First-principles data

At the r2SCAN meta-GGA level, In2Ga2AsSb3 [Pmm2] shows a longest Ga bond length in the first coordination shell of 2.667 Å.

At the SevenNet-0 (machine-learned potential) level, YHfN2 [R-3m] (remark: without LO-TO splitting) shows a maximum zone-center phonon frequency (no LO-TO splitting) of 456 cm⁻¹.

According to r2SCAN+rVV10, HfSnS4 [P2/m] has a C46 of 1.6 GPa.

At the r2SCAN+rVV10 level, the β-W(100)/AgYTe2(001) interface shows a d_min (film–substrate) of 2.71 Å and an interfacial dipole of 0.933 eV.